Simulation summary

r2SCAN predicts that Ba2NbWN5 (#36) (at 600 K) has a wavenumber below which modes carry 50% of the heat in a polycrystal with 100 nm grains of 68 cm^-1 and a wavenumber below which modes carry 90% of the heat in a polycrystal with 100 nm grains of 335 cm^-1.